Calculated properties

| compound | space group | system | functional | remark | result |
|---|---|---|---|---|---|
| PuRh2Si2 | I4/mmm, No. 139 | - | DFT-PBEsol | not the ground state | net magnetization 1.06 μB/atom |
| LaPtBi | P63mc | (11-20) surface, 4.7 Å film | DFT-HSE06 | - | calculated minimum direct band gap 0.659 eV |
| Sr2NiRhO5 | Cc, No. 9 | - | DFT-HSE06 | - | maximum absolute local magnetic moment on Ni (atomic-sphere integration) 1.70 Bohr magnetons; maximum absolute local magnetic moment on Rh (atomic-sphere integration) 0.45 Bohr magnetons; maximum absolute local magnetic moment on O (atomic-sphere integration) 0.24 Bohr magnetons |
| Rb2Ce2MgS6 | C2/m, No. 12 | - | r2SCAN+rVV10 | - | energy above hull (E_hull) 61 meV/atom; cohesive energy 4.61 eV atom⁻¹; mass density 3.48 g/cc |